DFT results

r2SCAN+rVV10 predicts that Cs₂F₈Mn (space group Pnma) (remark: the magnetic order is undecided) has a total magnetic moment per formula unit of 1.00 μB.